Computed values

At the r2SCAN level, AmSn(PO$_{4}$)$_{2}$ (C2/m) shows a conventional cell volume of 323.3 Å³ and a number of atoms in the cell of 24. At the PBEsol level, MgScTi$_{4}$Ni$_{6}$ (I4/mmm) shows a cell volume V of 329.5 Å³, a number of atoms in the cell of 24 and a volume per atom of 13.73 Å³. At the r2SCAN level, Y$_{6}$Al$_{3}$O (Cmc2$_{1}$) shows a unit cell volume of 1025 Å³ and a number of atoms in the cell of 40. According to r2SCAN, La$_{4}$PtSi$_{2}$ (I-42d) has a unit cell volume of 796.9 Å³ and a number of atoms in the cell of 28. At the r2SCAN level, Hf$_{4}$S (P2/c) shows a conventional cell volume (10 atoms) of 210.8 Å³. According to r2SCAN, LiMgSc$_{3}$V$_{2}$N$_{6}$ (R3m) has a unit cell volume (hexagonal axes) of 399.0 Å³, a number of atoms in the cell of 39 and a volume per atom of 10.23 Å³. According to Stillinger-Weber (force field), Cd$_{2}$Zn$_{5}$HgS$_{2}$Te$_{6}$ (Amm2) has a volume of the unit cell of 895.0 Å³, a number of formula units Z of 2 and a volume per atom of 27.97 Å³. According to r2SCAN, NaInS$_{2}$ (Pmc2$_{1}$) has a cell volume V of 215.0 Å³, a number of formula units Z of 2 and a volume per atom of 26.87 Å³. According to r2SCAN, NaCd$_{3}$O$_{4}$ (Pm-3m) has a unit cell volume of 100.0 Å³ and a number of atoms in the cell of 8. At the r2SCAN+rVV10 level, SiTe$_{2}$ (Ibam) shows a volume of the conventional unit cell of 414.7 Å³ and a number of formula units Z of 4. According to WC, MgZnTe$_{2}$ (R3m) has a cell volume (hexagonal axes) of 733.7 Å³ and a number of formula units Z of 6. At the r2SCAN level, BaAu$_{10}$In$_{2}$ (Fmmm) shows a volume of the conventional unit cell (Z = 4) of 1071 Å³. According to r2SCAN, Cs$_{3}$CaEu$_{4}$Mo$_{8}$O$_{32}$ (P1) has a cell volume V of 782.9 Å³ and a number of atoms in the cell of 48. At the PBEsol level, LaAlTeSe (Pm) shows a cell volume V (12 atoms) of 314.4 Å³ and a volume per atom of 26.20 Å³. According to SevenNet-0 (machine-learned potential), MgGeF$_{6}$ (P-31c) has a volume of the conventional unit cell of 194.3 Å³, a number of atoms in the cell of 16 and a volume per atom of 12.14 Å³. According to r2SCAN+U, SrFe$_{2}$O$_{4}$ (P2$_{1}$) has a volume of the unit cell of 416.1 Å³, a number of atoms in the cell of 28 and a volume per atom of 14.86 Å³. At the r2SCAN+rVV10 level, LaTa$_{3}$W$_{2}$MoS$_{12}$ (P2$_{1}$/m) shows a volume of the unit cell of 801.0 Å³ and a number of atoms in the cell of 38. At the r2SCAN level, MgNi2P (Pnma) shows a cell volume V of 200.8 Å³ and a number of formula units Z of 4. At the r2SCAN level, RuRh3 (I4/mmm) shows a cell volume of 109.6 Å³, a number of formula units Z of 2 and a volume per atom of 13.71 Å³. According to PET-OMat-S (machine-learned potential), Ti$_{4}$Mn (I4/m) has a unit cell volume of 156.8 Å³, a number of formula units Z of 2 and a volume per atom of 15.68 Å³. According to r2SCAN, HgRb2SnTe4 (I-42m) has a unit cell volume (16 atoms) of 598.4 Å³ and a volume per atom of 37.40 Å³. At the r2SCAN+rVV10 level, LiV$_{2}$S$_{4}$ (F-43m) shows a unit cell volume of 976.6 Å³ and a number of atoms in the cell of 56. According to PBEsol, MnCo$_{6}$ (Cmcm) (remark: doubtful) has a conventional cell volume of 296.4 Å³ and a number of formula units Z of 4. According to PBEsol, TiTaCo$_{4}$Ni$_{2}$ (Pmm2) has a unit cell volume (Z = 1) of 91.43 Å³ and a volume per atom of 11.43 Å³.